formula; symmetry; functional; result
orthorhombic TiRh; #63; DFT-PBEsol; "cell volume V (16 atoms) 236.2 Å³; volume per atom 14.76 Å³"
stannite Zn2CuGaS4; -; PET-MAD-S 1.6+D3(BJ) (machine-learned potential); "volume of the unit cell 300.7 Å³; number of atoms in the cell 16"
rhombohedral Cs4CdAs2; #166; HISS; "unit cell volume (hexagonal axes) 1019 Å³; number of formula units Z 3; volume per atom 48.53 Å³"
HfZrMg10; C2/m; r2SCAN+rVV10; "conventional cell volume 523.4 Å³; number of formula units Z 2"
BaPbHf2O6; I4mm; DFT (LDA); "cell volume 278.3 Å³; number of atoms in the cell 20"
NaCl-type ytterbium monoselenide; -; DFT-PBE; cell volume V (8 atoms) 200.2 Å³
Bi2SSeTe; Pm; rev-vdW-DF2; "cell volume V 300.3 Å³; number of formula units Z 2"
hexagonal W2AlC; #194; DFT (r2SCAN); "cell volume V 105.3 Å³; number of formula units Z 2"